| Formula | Space group | System | Theory | Calculated E_gap [eV] |
|---|---|---|---|---|
| InB3N4 | P-43m | +1% biaxial strain in the (111) plane | SCAN | 3.74 |
| Mg2LaAs2 | P-3m1 | - | HSE12 | 0.00 |